According to GGA-PBE, KLaHf2O6 (space group No. 225) has a cell volume V of 562.7 Å³ and a number of atoms in the cell of 40.